Calculated properties

crystal, space group, case, functional, substitution energy [eV]
rhombohedral SnGe11, R3, "germanium-site phosphorus (site 2 of 7), 1 in 44", MACE-MPA-0 (machine-learned potential), 0.10
tetragonal Pd9Al2Bi, P4/mmm, "palladium-site nickel (site 1 of 4), 1 in 36", PET-OMat-S (machine-learned potential), 0.64
orthorhombic cadmium diphosphide, -, "phosphorus-site bromine (site 2 of 2), 1 in 16", r2SCAN meta-GGA, 0.26
tetragonal BaTeSe2, P4mm, "barium-site rubidium, 1 in 8", HSE06 hybrid DFT, 2.34